Simulation summary

## C5RuSe5 (space group C2/c, monoclinic)
rVV10 results
volume: 25.1 Å³/atom

## In7SnBi2 (space group P-1, triclinic)
r²SCAN+rVV10 results
volume: 27.7 Å³/atom

## CsCl3 (space group R-3m, rhombohedral)
vdW-DF3-opt1 results
volume: 29.8 Å³/atom

## HgW6O18 (space group Pmc21)
HSE results
volume: 14.5 Å³/atom

## CoNi2Al (space group P4/mmm, tetragonal)
LDA results
volume: 10.5 Å³/atom

## LiRhS4 (space group P21/c, monoclinic)
r²SCAN results
volume: 16.1 Å³/atom

## ScTi2N3 (space group P-3m1, trigonal)
r²SCAN results
volume: 10.0 Å³/atom

## GeZr2C2Sn (space group I-4m2, tetragonal)
GGA-PBEsol results
volume: 18.9 Å³/atom

## NaCa2ReO6 (space group P21/c, monoclinic)
r²SCAN results
volume: 12.4 Å³/atom

## ZnSnO2 (space group Pmmn)
GGA-PBEsol results
volume: 13.6 Å³/atom

## Zr2MoMn2Fe (space group Cmcm, orthorhombic)
r²SCAN results
volume: 16.3 Å³/atom

## AuInHfF6 (space group P-1, triclinic)
r²SCAN results
volume: 14.3 Å³/atom